{"compound": "La2PdAs2", "space_group": "P63/mmc", "method": "optB88-vdW", "theoretical band-gap energy [eV]": 0.00}
{"compound": "monoclinic Ca2Pd2Au3", "space_group": "C2/m", "method": "OFR2", "theoretical band-gap energy [eV]": 0.00}